formula	space group	method	result
orthorhombic LaCu$_3$O$_5$C	Pcca, #54	r2SCAN+rVV10	unit cell volume 533.2 Å³; number of formula units Z 4; volume per atom 13.33 Å³
tetragonal AuCs$_2$AsCl$_6$	P4/mmm, #123	PET-MAD-S 1.6 (machine-learned potential)	unit cell volume (Z = 1) 289.6 Å³
kyawthuite (bismuth antimonate)	-	vdW-DF2	unit cell volume (24 atoms) 349.0 Å³
monoclinic SnSi$_2$O$_6$	C2, #5	MACE-MPA-0 (machine-learned potential)	unit cell volume 268.1 Å³; number of formula units Z 2
orthorhombic Ni$_2$RhLa$_2$	Immm, #71	r2SCAN+rVV10	unit cell volume 192.3 Å³; number of atoms in the cell 10
hexagonal Al$_2$ZnGeO$_6$	P$\bar{6}$m2, #187	MACE-MPA-0 (machine-learned potential)	unit cell volume 109.6 Å³; number of formula units Z 1; volume per atom 10.96 Å³
antiperovskite PbCa$_3$O	Pm$\bar{3}$m, #221	vdW-DF-cx	unit cell volume 111.7 Å³; number of atoms in the cell 5
SrCuSb	P4/nmm	PBEsol	unit cell volume 148.5 Å³; number of atoms in the cell 6; volume per atom 24.75 Å³
orthorhombic TaScLi$_2$	Pmm2, #25	PET-MAD-S 1.6 (machine-learned potential)	unit cell volume (4 atoms) 75.46 Å³
tetragonal SnGa$_2$CdSb$_4$	I$\bar{4}$, #82	r2SCAN+rVV10	unit cell volume (Z = 2) 500.3 Å³
In2GeTe	I-42d	r2SCAN+rVV10	unit cell volume 515.4 Å³; number of formula units Z 4
L10 titanium aluminide	-	EAM (force field)	unit cell volume 34.78 Å³; number of atoms in the cell 2; volume per atom 17.39 Å³
tetragonal NiMn$_4$Ta$_5$	P4/mmm, #123	PET-OMat-S (machine-learned potential)	unit cell volume 143.8 Å³; number of formula units Z 1; volume per atom 14.38 Å³
WCl4	C2/m	revPBE	unit cell volume (Z = 4) 776.2 Å³
rhombohedral NiZn$_2$Ba	R$\bar{3}$m, #166	HSE06	unit cell volume (hexagonal axes, 12 atoms) 277.7 Å³
CeSn2I8 (cerium tin iodide)	C2/m, #12	r2SCAN+rVV10	unit cell volume 952.8 Å³; number of atoms in the cell 22
tetragonal Ga$_6$ScMg	P4/mmm, #123	optB86b-vdW	unit cell volume 140.0 Å³; number of atoms in the cell 8
tetragonal GaCo$_4$Mn$_3$	I4/mmm, #139	r2SCAN	unit cell volume (16 atoms) 182.9 Å³; volume per atom 11.43 Å³
baddeleyite-type TiO2	P21/c	PET-OMAD-S (machine-learned potential)	unit cell volume 114.4 Å³; number of atoms in the cell 12
hexagonal IrCsSe$_2$	P6$_3$/mmc, #194	LDA	unit cell volume (Z = 2) 190.8 Å³; volume per atom 23.84 Å³
hexagonal Sc$_5$As$_3$P	P6$_3$/mcm, #193	r2SCAN	unit cell volume (18 atoms) 341.5 Å³; volume per atom 18.97 Å³
monoclinic Ni$_3$PtGe$_2$Si$_2$	Pm, #6	PBE	unit cell volume (8 atoms) 110.3 Å³
tetragonal BiGa$_2$Ir$_4$Nb$_4$Sb	I$\bar{4}$, #82	LDA+U	unit cell volume (Z = 2) 448.2 Å³; volume per atom 18.67 Å³
monoclinic Hf$_3$WSc$_2$YN$_8$	C2/m, #12	r2SCAN	unit cell volume (Z = 2) 369.3 Å³; volume per atom 12.31 Å³
hexagonal Co$_3$LuB$_2$	P6/mmm, #191	PBE0	unit cell volume (6 atoms) 64.32 Å³
monoclinic Mn$_5$Zn$_4$Te$_3$O$_{18}$	C2/c, #15	r2SCAN+U	unit cell volume 1421 Å³; number of atoms in the cell 120
MoCu5	P-62m	TM	unit cell volume (6 atoms) 72.61 Å³; volume per atom 12.10 Å³
orthorhombic AgLiPd$_2$Zr$_2$	Amm2, #38	HSE06	unit cell volume (Z = 2) 211.0 Å³; volume per atom 17.58 Å³
tetragonal AlGa$_3$As$_4$	P$\bar{4}$m2, #115	LDA	unit cell volume (8 atoms) 177.9 Å³
Sr2HfPbO6	P4/mmm	PBE	unit cell volume (Z = 1) 148.8 Å³; volume per atom 14.88 Å³
Tl3VO6	Cm	r2SCAN+rVV10	unit cell volume (20 atoms) 349.6 Å³
tetragonal thallium gallium diselenide	I4/mcm, #140	PBEsol	unit cell volume 404.2 Å³; number of atoms in the cell 16; volume per atom 25.26 Å³